Computed values

PBEsol gives CdZn3S2Se2 (R3m) a unit cell volume (hexagonal axes) of 529.0 Å³ and a number of formula units Z of 3. r2SCAN gives K2PdF6 (P-3m1) a unit cell volume of 130.3 Å³, a number of atoms in the cell of 9 and a volume per atom of 14.48 Å³. AM05 gives Sr6SiGeO2 (Imm2) a unit cell volume of 506.1 Å³ and a number of formula units Z of 2. PBEsol gives Be3Zn2S5 (R3m) a unit cell volume (hexagonal axes) of 484.9 Å³ and a number of formula units Z of 3. r²SCAN+rVV10 gives MnNiAs (Pnma) a unit cell volume (Z = 4) of 164.2 Å³ and a volume per atom of 13.68 Å³. r2SCAN gives CoSnF6 (R-3) a unit cell volume (hexagonal axes) of 320.0 Å³, a number of formula units Z of 3 and a volume per atom of 13.33 Å³. r2SCAN predicts that CsRb2GeF7 (P4/mbm) has a unit cell volume (Z = 2) of 393.4 Å³. PET-OMAD-S (machine-learned potential) gives AuSn8Sb (C222) a unit cell volume (Z = 2) of 531.7 Å³. PET-OMAD-S (machine-learned potential) predicts that Cd3Pt4Zn (I4/mmm) has a unit cell volume of 256.3 Å³ and a number of formula units Z of 2. SevenNet-0 (machine-learned potential) predicts that PbAl2SnO6 (R32) has a unit cell volume (hexagonal axes, Z = 3) of 328.4 Å³. PBEsol predicts that Li3BiO4 (I-43m) has a unit cell volume of 656.0 Å³ and a number of formula units Z of 8. PET-MAD-S 1.6+D3(BJ) (machine-learned potential) gives CdZnO2 (P3m1) a unit cell volume of 54.96 Å³, a number of formula units Z of 1 and a volume per atom of 13.74 Å³. r2SCAN gives magnesium orthostannate (R3m) a unit cell volume (hexagonal axes) of 477.5 Å³, a number of atoms in the cell of 42 and a volume per atom of 11.37 Å³. r2SCAN gives Sc2Mo (C2/m) a unit cell volume of 250.8 Å³, a number of atoms in the cell of 12 and a volume per atom of 20.90 Å³. r2SCAN gives BaLa5Ga3 (P21/c) a unit cell volume of 1174 Å³, a number of formula units Z of 4 and a volume per atom of 32.60 Å³. r2SCAN gives Ba3FeBi2O9 (P-3m1) a unit cell volume (15 atoms) of 223.5 Å³ and a volume per atom of 14.90 Å³. r2SCAN predicts that Al2B2P3Sb (R3m) has a unit cell volume (hexagonal axes) of 426.2 Å³ and a number of formula units Z of 3. HSE06+D3(BJ) gives C20H28F2O4 (P21/c) a unit cell volume (Z = 2) of 925.2 Å³ and a volume per atom of 8.566 Å³. r²SCAN+rVV10 predicts that Y4AsTe3 (I4/mmm) has a unit cell volume (Z = 2) of 446.6 Å³. r2SCAN gives Li2Zn2O3 (C2/m) a unit cell volume (Z = 2) of 165.2 Å³. r²SCAN+rVV10 predicts that cesium titanium(IV) chloride (Fm-3m) has a unit cell volume (Z = 4) of 1045 Å³. LDA predicts that Ti2CN (R-3m) has a unit cell volume (hexagonal axes) of 112.6 Å³ and a number of formula units Z of 3. PET-OMAD-S+D3(BJ) (machine-learned potential) predicts that Al2AsSb (Pmn21) has a unit cell volume (8 atoms) of 200.2 Å³. LDA gives SrAuGa2Sn (Imm2) a unit cell volume (Z = 2) of 219.9 Å³.